First-principles data

| Formula | Symmetry | Theory | Result |
|---|---|---|---|
| tetragonal ZrMoN | #129 | MACE-MPA-0 (machine-learned potential) | unit cell volume 81.85 Å³; number of formula units Z 2; volume per atom 13.64 Å³ |
| orthorhombic KAuSe | #63 | r²SCAN | unit cell volume 360.2 Å³; number of formula units Z 4 |
| Cu2InBTe2Se2 | P1, no. 1 | r2SCAN+D4 | conventional cell volume (8 atoms) 182.7 Å³ |
| monoclinic BaCaNi | #11 | r2SCAN+rVV10 | unit cell volume (Z = 2) 206.9 Å³ |
| Na3As | P63/mmc | r²SCAN | cell volume 197.5 Å³; number of atoms in the cell 8; volume per atom 24.68 Å³ |
| cubic TaGe | #216 | PBEsol | conventional cell volume (Z = 4) 192.9 Å³ |
| InNbSi2 | R3m | PBEsol | unit cell volume (hexagonal axes, 12 atoms) 222.3 Å³ |
| trigonal In$_6$SbP$_3$As$_2$ | #156 | LDA | unit cell volume (12 atoms) 327.5 Å³ |
| tetragonal Ta$_5$W$_4$Cu | #123 | r2SCAN+SOC | volume of the conventional unit cell (Z = 1) 164.7 Å³ |
| rhombohedral AlB$_3$SbAs$_3$ | #160 | PET-OMAD-S+D3(BJ) (machine-learned potential) | volume of the unit cell (hexagonal axes, 24 atoms) 397.1 Å³; volume per atom 16.55 Å³ |
| tetragonal NiZn$_4$ | #139 | PET-OMat-S (machine-learned potential) | cell volume 169.1 Å³; number of formula units Z 2; volume per atom 16.91 Å³ |
| triclinic YPSe$_4$ | #2 | PET-MAD-S 1.6+D3(BJ) (machine-learned potential) | unit-cell volume (Z = 2) 323.5 Å³ |
| monoclinic VWO$_5$ | #6 | MACE-MPA-0 (machine-learned potential) | unit-cell volume (Z = 1) 93.48 Å³ |
| La2Se3 | Fddd | r²SCAN | unit cell volume (Z = 16) 2822 Å³ |
| beta-YDS | #12 | MACE-MPA-0 (machine-learned potential) | unit-cell volume (Z = 2) 296.0 Å³ |
| tetragonal GdScPb | #139 | PET-OMat-S (machine-learned potential) | volume of the conventional unit cell (12 atoms) 339.5 Å³ |